Simulation summary

- NbCu [P4/mmm]: vdW-DF3-opt2 cell volume (2 atoms) 29.30 Å³
- mullite-type BiMn2O5: revTPSS cell volume 368.6 Å³, number of formula units Z 4
- Ti6Nb2MoNi3 [Cmmm]: HSE06 cell volume 361.6 Å³, number of atoms in the cell 24, volume per atom 15.07 Å³
- orthorhombic GeB31N32 [Imm2, no. 44]: r2SCAN+rVV10 cell volume 1140 Å³, number of formula units Z 2
- orthorhombic GaAlPSb [Pmm2, no. 25]: r²SCAN cell volume 97.99 Å³, number of formula units Z 1, volume per atom 24.50 Å³
- LiBaPuS3 [P21/m]: r2SCAN+rVV10 cell volume (12 atoms) 305.2 Å³
- tetragonal Cs2AuAlI6 [P4/mmm, no. 123]: GGA-PBE cell volume 407.9 Å³, number of atoms in the cell 10, volume per atom 40.79 Å³
- orthorhombic K2Cu5Te5 [Cmcm, no. 63]: r2SCAN+rVV10 cell volume 1204 Å³, number of formula units Z 4
- Se [P3121]: PBE+D3(BJ) cell volume (3 atoms) 73.33 Å³
- orthorhombic Mg4Al [Immm, no. 71]: SevenNet-l3i5 (machine-learned potential) cell volume 214.4 Å³, number of formula units Z 2, volume per atom 21.44 Å³
- CsRbK4O2Cl2 [P4/m]: r²SCAN cell volume 289.5 Å³, number of formula units Z 1
- tetragonal Cs2AgAlF6 [P4/mmm, no. 123]: r²SCAN cell volume 172.2 Å³, number of formula units Z 1
- Hg4Zn6SeSTe8 [Cm]: Stillinger-Weber (force field) cell volume 1159 Å³, number of formula units Z 2
- KSr9Cu9P9 [R3m]: r2SCAN+rVV10 cell volume (hexagonal axes, 84 atoms) 1840 Å³
- cubic AgCdSb [F-43m, no. 216]: PET-OMAD-S (machine-learned potential) cell volume 281.1 Å³, number of formula units Z 4, volume per atom 23.43 Å³
- rhombohedral LuLaO2 [R-3m, no. 166]: SevenNet-l3i5 (machine-learned potential) cell volume (hexagonal axes) 183.8 Å³, number of atoms in the cell 12
- KLaSn2O6 [P4/mmm]: SCAN cell volume 133.4 Å³, number of formula units Z 1
- rhombohedral PbMgSe2 [R-3m, no. 166]: PET-OMat-S (machine-learned potential) cell volume (hexagonal axes) 304.3 Å³, number of formula units Z 3
- Mg2Hg6S5Se3 [P3m1]: r²SCAN cell volume (16 atoms) 424.3 Å³
- MgBe2Te3 [Cmc21]: r²SCAN cell volume 623.0 Å³, number of formula units Z 4
- CsPaBr6 [R-3m]: r2SCAN+rVV10 cell volume (hexagonal axes, Z = 3) 982.6 Å³
- Ta2Tl [I4/mmm]: HISS cell volume (Z = 2) 115.7 Å³
- orthorhombic TlBOF2 [Pnma, no. 62]: r²SCAN cell volume 286.6 Å³, number of atoms in the cell 20
- orthorhombic MoO3·H2O [Cmc2_1, no. 36]: r2SCAN+D4 cell volume 295.1 Å³, number of atoms in the cell 28, volume per atom 10.54 Å³
- cubic K2SiF6 [Fm-3m]: GGA-PBE cell volume 563.8 Å³, number of atoms in the cell 36
- triclinic Sm4Fe3TiO12 [P-1, no. 2]: HSE06 cell volume 234.8 Å³, number of atoms in the cell 20
- tetragonal PbSnS2 [P4/mmm, no. 123]: BEEF-vdW cell volume 107.3 Å³, number of formula units Z 1
- HgZnTe2 [R-3m]: GGA-PBEsol cell volume (hexagonal axes) 298.6 Å³, number of atoms in the cell 12
- hexagonal W2RuN [P-6m2, no. 187]: MS-PBEl cell volume (Z = 1) 49.94 Å³
- TlInS2-III [P63/mmc]: r2SCAN+rVV10 cell volume 189.6 Å³, number of formula units Z 2
- monoclinic B6As5Sb [Cm, no. 8]: GFN1-xTB (tight binding) cell volume 325.9 Å³, number of formula units Z 2
- cubic RuAgZnSn [F-43m, no. 216]: r²SCAN cell volume (16 atoms) 259.7 Å³